Calculated properties

Calculations on Cmc21 Si2N2O(110) on Im-3m W(100) with r2SCAN+rVV10 (remark: an idealized interface; this method failed its lab check) yield a reciprocal of the relaxed-ion interface capacitance per unit area of -1.6 m²/F and a relaxed-ion equivalent oxide thickness change ΔEOT of -0.5 Å.
With r2SCAN+rVV10, we obtain for a cubic ZrO2(110)/bcc W(110) junction (remark: it rests on a soft mode; an idealized interface; this method failed its lab check) a reciprocal of the relaxed-ion interface capacitance per unit area of -0.2 m²/F and a relaxed-ion equivalent oxide thickness change ΔEOT of -0.1 Å.